Calculated properties

Q: What does PBEsol give for Ga7P4As3 (space group R3)?
A: The cell volume V (hexagonal axes) is 887.9 Å³ and the number of atoms in the cell is 42.

Q: What does r²SCAN+D3(BJ) give for Pd3SeS5 (space group P3m1)?
A: The cell volume V (9 atoms) is 159.7 Å³.

Q: What does HSE06 give for Al2InMg2 (space group P2/m)?
A: The unit cell volume (Z = 1) is 102.4 Å³ and the volume per atom is 20.48 Å³.

Task: estimate the LDA result for BeLi2Si (space group F-43m).
Answer: unit cell volume 177.6 Å³, number of formula units Z 4 and volume per atom 11.10 Å³

Task: estimate the PET-OMat-S (machine-learned potential) result for GaZnSr (space group P63/mmc) (remark: doubtful: it relaxed to a cell whose proportions differ from the given one's by over 8%).
Answer: unit cell volume (6 atoms) 150.7 Å³ and volume per atom 25.12 Å³

Q: What does r2SCAN give for CeAl (space group Cmcm)?
A: The unit cell volume is 400.3 Å³ and the number of atoms in the cell is 16.

Task: estimate the PBEsol result for AlGaTlP3 (space group P3m1).
Answer: cell volume 134.0 Å³ and number of atoms in the cell 6

Q: What does PBE+D3(BJ) give for AlB3N4 (space group Imm2)?
A: The unit cell volume is 164.5 Å³, the number of atoms in the cell is 16 and the volume per atom is 10.28 Å³.

Task: estimate the PBEsol result for Li3Ti4O8 (space group P-4m2).
Answer: conventional cell volume (15 atoms) 135.8 Å³

Q: What does r2SCAN give for Pd2Fe3SiSe12 (space group C2/c)?
A: The volume of the conventional unit cell is 1632 Å³, the number of atoms in the cell is 72 and the volume per atom is 22.66 Å³.

Task: estimate the PET-MAD-S 1.6 (machine-learned potential) result for Pd2La2O7 (space group Fd-3m).
Answer: conventional cell volume 1159 Å³ and number of formula units Z 8

Task: estimate the SevenNet-l3i5 (machine-learned potential) result for SnHf3O8 (space group Amm2).
Answer: unit cell volume 276.5 Å³, number of formula units Z 2 and volume per atom 11.52 Å³